First-principles data

When TaV2MoS6 (R3) is calculated with DFT-LDA (remark: doubtful), the volume of the conventional unit cell (hexagonal axes) is 473.6 Å³ and the number of formula units Z is 3.
When BaLaSbO5 (Pna21, No. 33) is calculated with r2SCAN meta-GGA, the cell volume V is 485.1 Å³, the number of formula units Z is 4 and the volume per atom is 15.16 Å³.
We ran HSE06 hybrid DFT on SrCu5 (F-43m, No. 216) and found that its volume of the conventional unit cell is 387.5 Å³ and its number of formula units Z is 4.
When AuCu3-type ScIn3 (Pm-3m, No. 221) is calculated with r2SCAN meta-GGA, the unit cell volume (4 atoms) is 90.64 Å³ and the volume per atom is 22.66 Å³.
We ran r2SCAN meta-GGA on La2Ni4InSb3 (P-4m2, No. 115) and found that its volume of the conventional unit cell is 200.9 Å³, its number of atoms in the cell is 10 and its volume per atom is 20.09 Å³.
When HfTiNbTe6 (Cm, No. 8) is calculated with optB88-vdW, the unit cell volume is 545.8 Å³ and the number of formula units Z is 2.
We ran r2SCAN meta-GGA on Ag2TlInS4 (I-4, No. 82) and found that its unit cell volume is 402.1 Å³ and its number of formula units Z is 2.
We ran SCAN+rVV10 on Ba3Ca3Bi2SbH3 (R32) and found that its conventional cell volume (hexagonal axes) is 1033 Å³ and its number of atoms in the cell is 36.
When Ni2Au2Se5 (Pm, No. 6) is calculated with r²SCAN+rVV10, the cell volume is 337.9 Å³ and the number of formula units Z is 2.
When 3R-tungsten(IV) sulfide is calculated with rev-vdW-DF2, the conventional cell volume (hexagonal axes, Z = 3) is 162.7 Å³ and the volume per atom is 18.07 Å³.
We ran SevenNet-l3i5 (machine-learned potential) on Ba2TiRuO6 (P4/mmm, No. 123) and found that its unit-cell volume is 132.4 Å³, its number of formula units Z is 1 and its volume per atom is 13.24 Å³.
We ran MACE-MPA-0 (machine-learned potential) on HfZrTa2Si4 (Pmm2, No. 25) and found that its volume of the conventional unit cell is 134.0 Å³ and its number of formula units Z is 1.
When BP (P63/mmc) is calculated with rVV10, the unit cell volume (4 atoms) is 66.20 Å³.
We ran EAM (force field) on FeCo3Ni3 (P63/m, No. 176) and found that its unit cell volume is 155.5 Å³, its number of atoms in the cell is 14 and its volume per atom is 11.10 Å³.
When Chevrel phase CeMo6S8 is calculated with r2SCAN meta-GGA, the volume of the conventional unit cell (hexagonal axes) is 837.0 Å³ and the number of formula units Z is 3.
We ran PET-OMat-S (machine-learned potential) on Ag5Au3 (Amm2, No. 38) and found that its cell volume is 285.4 Å³ and its number of atoms in the cell is 16.
When V2TaNbN4 (P3m1, No. 156) is calculated with DFT (PBEsol), the unit cell volume is 92.25 Å³, the number of formula units Z is 1 and the volume per atom is 11.53 Å³.
We ran BLYP on tetragonal VIr and found that its unit cell volume is 28.90 Å³ and its number of atoms in the cell is 2.
We ran r2SCAN meta-GGA on Nd12ScMg45 (R3m) and found that its volume of the unit cell (hexagonal axes, Z = 3) is 4503 Å³.
We ran r²SCAN+rVV10 on MgMnSe2 (R3m) and found that its unit cell volume (hexagonal axes, Z = 3) is 304.7 Å³.
When CdInON (Pca21) is calculated with r2SCAN meta-GGA, the unit-cell volume is 255.2 Å³ and the number of atoms in the cell is 16.
When FeAg3 (Pm-3m, No. 221) is calculated with MACE-MPA-0 (machine-learned potential) (remark: not the ground state), the cell volume is 67.03 Å³ and the number of atoms in the cell is 4.
We ran DFT (PBEsol) on TiMoN (I41md) and found that its unit cell volume (Z = 4) is 141.8 Å³.
When PtVSbS6 (C2/m, No. 12) is calculated with r²SCAN+rVV10, the volume of the conventional unit cell (36 atoms) is 749.2 Å³.